Simulation summary

BaPtIn6 (P4/mmm) / r²SCAN / bulk modulus K 58 GPa
FeCo2Al8 (Immm) / EAM (force field) (remark: not the ground state; doubtful: it relaxed to a cell whose proportions differ from the given one's by over 8%) / bulk modulus K 89 GPa